DFT results

- AgMg2InTe4 (No. 121), H in an interstitial position, optimal growth conditions for forming the defect: r2SCAN+rVV10 with HSE06 band edges formation energy in the +1 charge state with the Fermi level at the valence band maximum 0.77 eV, formation energy in the -1 charge state with the Fermi level at the valence band maximum 3.13 eV
- heidornite (Na2Ca3B5O8(SO4)2(OH)2Cl), H vacancy, optimal growth conditions for forming the defect: r2SCAN with HSE06 band edges formation energy in the +1 charge state with the Fermi level at the valence band maximum -0.17 eV, formation energy in the 0 charge state with the Fermi level at the valence band maximum 1.93 eV, formation energy in the -1 charge state with the Fermi level at the valence band maximum 4.49 eV
- Rb2Hg3S4 (No. 72), interstitial Hg, optimal growth conditions for forming the defect: r2SCAN+rVV10 with HSE06 band edges (remark: further charges may be stable) formation energy in the +2 charge state with the Fermi level at the valence band maximum -1.05 eV, formation energy in the 0 charge state with the Fermi level at the valence band maximum 2.06 eV
- Ag2GaBSe4 (No. 82), Mg atom occupying a Ga lattice site, optimal growth conditions for forming the defect: r2SCAN with HSE06 band edges formation energy in the 0 charge state with the Fermi level at the valence band maximum 0.95 eV, formation energy in the -1 charge state with the Fermi level at the valence band maximum 1.01 eV
- BaGe4O9 (barium tetragermanate) (No. 150), Fe atom occupying a Ge lattice site, 1a site (0, 0, 0), most favorable growth conditions for the defect: r2SCAN with HSE06 band edges (remark: further charges may be stable) formation energy in the -1 charge state with the Fermi level at the valence band maximum 3.56 eV, formation energy in the -2 charge state with the Fermi level at the valence band maximum 8.77 eV
- dolomite-type MgSn(BO3)2, B vacancy, optimal growth conditions for forming the defect: r2SCAN with HSE06 band edges formation energy in the +2 charge state with the Fermi level at the valence band maximum 1.36 eV, formation energy in the +1 charge state with the Fermi level at the valence band maximum 2.47 eV, formation energy in the 0 charge state with the Fermi level at the valence band maximum 5.19 eV, formation energy in the -1 charge state with the Fermi level at the valence band maximum 8.06 eV, formation energy in the -2 charge state with the Fermi level at the valence band maximum 11.75 eV, formation energy in the -3 charge state with the Fermi level at the valence band maximum 16.20 eV
- Ga2TeS2 (No. 9), Te-on-Ga antisite, 4a site (0, 0.07, 0), most favorable growth conditions for the defect: r2SCAN+rVV10 with HSE06 band edges formation energy in the -3 charge state with the Fermi level at the valence band maximum 8.08 eV
- YMgAlSe4 (No. 74), Y-on-Mg antisite, optimal growth conditions for forming the defect: r2SCAN+rVV10 with HSE06 band edges (remark: Its formation energy is below zero at every Fermi level, so either the crystal takes up this defect in bulk, or a competing phase that would limit it isn't listed) formation energy in the +1 charge state with the Fermi level at the valence band maximum -1.62 eV, formation energy in the 0 charge state with the Fermi level at the valence band maximum -0.25 eV
- Ba3SrSb2O9 (P-1), Sr vacancy, site 1b at 0 0 0.5, in the growth that favours it most: r2SCAN with HSE06 band edges formation energy in the +4 charge state with the Fermi level at the valence band maximum 0.00 eV, formation energy in the +3 charge state with the Fermi level at the valence band maximum 0.62 eV, formation energy in the +2 charge state with the Fermi level at the valence band maximum 1.53 eV, formation energy in the +1 charge state with the Fermi level at the valence band maximum 2.50 eV, formation energy in the -1 charge state with the Fermi level at the valence band maximum 4.70 eV, formation energy in the -2 charge state with the Fermi level at the valence band maximum 6.07 eV
- V2O3(SeO4)2 (No. 15), interstitial O, chemical potentials set by the host's decomposition products: r2SCAN with HSE06 band edges (remark: further charges may be stable) formation energy in the +2 charge state with the Fermi level at the valence band maximum -2.66 eV, formation energy in the +1 charge state with the Fermi level at the valence band maximum -0.84 eV, formation energy in the 0 charge state with the Fermi level at the valence band maximum 1.02 eV
- half-Heusler TaRuSb, Ta vacancy, optimal growth conditions for forming the defect: r2SCAN with HSE06 band edges formation energy in the +1 charge state with the Fermi level at the valence band maximum 1.63 eV, formation energy in the 0 charge state with the Fermi level at the valence band maximum 2.37 eV, formation energy in the -1 charge state with the Fermi level at the valence band maximum 3.11 eV, formation energy in the -2 charge state with the Fermi level at the valence band maximum 3.86 eV, formation energy in the -3 charge state with the Fermi level at the valence band maximum 4.74 eV
- BaCuScS3 (Cmcm), Cu on Sc's site, in the growth that favours it most: r2SCAN with HSE06 band edges formation energy in the -1 charge state with the Fermi level at the valence band maximum 1.74 eV, formation energy in the -2 charge state with the Fermi level at the valence band maximum 2.50 eV
- K3Al2As3 (No. 11), Al vacancy, optimal growth conditions for forming the defect: r2SCAN+rVV10 with HSE06 band edges (remark: further charges may be stable) formation energy in the +1 charge state with the Fermi level at the valence band maximum 1.26 eV, formation energy in the -1 charge state with the Fermi level at the valence band maximum 2.50 eV, formation energy in the -2 charge state with the Fermi level at the valence band maximum 3.56 eV, formation energy in the -3 charge state with the Fermi level at the valence band maximum 5.10 eV
- Y3ScO6 (No. 148), Sc-on-Y antisite, optimal growth conditions for forming the defect: r2SCAN with HSE06 band edges (remark: further charges may be stable) formation energy in the -1 charge state with the Fermi level at the valence band maximum 6.22 eV
- Ca3N2 (R-3c), Y on Ca's site, in the growth that favours it most: r2SCAN with HSE06 band edges (remark: further charges may be stable) formation energy in the +1 charge state with the Fermi level at the valence band maximum -0.93 eV, formation energy in the 0 charge state with the Fermi level at the valence band maximum 0.77 eV
- ZnGa2GeN4 (I-42m), Tm on Zn's site, in equilibrium with the phases into which the crystal would decompose: r2SCAN with HSE06 band edges formation energy in the +1 charge state with the Fermi level at the valence band maximum -0.26 eV, formation energy in the 0 charge state with the Fermi level at the valence band maximum 2.70 eV